Simulation summary

Calculations on LiRhS₂ (#164) with AM05 yield an orientationally averaged effective hole mass (harmonic average) of 1.175 m₀.
Calculations on SnPb₂STe₂ (#15) with r2SCAN (remark: doubtful) yield an orientationally averaged effective hole mass (harmonic average) of 0.099 m₀.
With LDA, we obtain for W₂Mo₂SSe₇ (#156) (+1.5% biaxial strain in the (0001) plane) (remark: doubtful: the gap is so narrow that the bands may be inverted) an orientationally averaged effective hole mass (harmonic average) of 1.042 m₀.
Calculations on LaY₃O₄F₄ (#107) with PBEsol yield an orientationally averaged effective hole mass (harmonic average) of 2.338 m₀, a Voigt–Reuss–Hill shear modulus of 45.81 GPa, a VRH Young's modulus of 122.8 GPa, a Γ-point frequency of the computational cell's topmost phonon branch of 593.3 cm^-1, a Voigt-Reuss-Hill Poisson ratio ν_VRH of 0.340 and an isotropic aggregate V_P of 5.870 km/s.